Calculated properties

Ca2Mg3Pt2 (#12); DFT-r2SCAN; average Bader charge of Ca 1.34 e; average Bader charge of Mg 1.19 e; average Bader charge of Pt -3.12 e
Y2VIr4Ge3 (#115); DFT-r2SCAN; average Bader charge of Y 1.81 e; average Bader charge of V 1.13 e; average Bader charge of Ir -1.34 e; average Bader charge of Ge 0.20 e
Er10Ru10C19 (Cm); DFT-r2SCAN; average Bader charge of Er 1.77 e; average Bader charge of Ru -0.03 e; average Bader charge of C -0.91 e
Ti2FePdPt2Al2 (P-4m2); DFT-r2SCAN; average Bader charge of Ti 1.51 e; average Bader charge of Fe -0.54 e; average Bader charge of Pd -1.15 e; average Bader charge of Pt -2.43 e; average Bader charge of Al 1.77 e